Calculated properties

When BiGaN2 in P3m1 is calculated with r2SCAN+rVV10, the unit-cell volume is 63.28 Å³, the number of atoms in the cell is 4 and the volume per atom is 15.82 Å³.

We ran r2SCAN+U on rhombohedral Al1 Cr1 Li2 Ni1 O5 in R3m and found that its unit-cell volume (hexagonal axes) is 260.1 Å³ and its number of formula units Z is 3.

We ran MACE-MPA-0 (machine-learned potential) on Heusler Co2FeGe in Fm-3m and found that its unit-cell volume (Z = 4) is 188.5 Å³.

We ran GGA-PBEsol on monoclinic Co4 Ge1 Ni1 Ru3 Si3 in Pm and found that its unit-cell volume is 137.9 Å³ and its number of atoms in the cell is 12.

When trigonal Be6 O1 S5 in P31m is calculated with r²SCAN, the unit-cell volume (Z = 1) is 155.3 Å³.

We ran r²SCAN on cubic Rh6 Sc1 Ta1 in Fm-3m and found that its unit-cell volume (Z = 4) is 465.9 Å³ and its volume per atom is 14.56 Å³.

We ran r²SCAN on cubic Mo3 Ta1 in Fm-3m and found that its unit-cell volume is 257.9 Å³ and its number of atoms in the cell is 16.

We ran r²SCAN on hexagonal Re3 W1 Zr2 in P63/mmc and found that its unit-cell volume is 212.3 Å³ and its number of formula units Z is 2.